Simulation summary

Na3TaTe4 [I-43m] was studied in r²SCAN+rVV10, where its formation energy with respect to competing phases equals 47 meV per atom.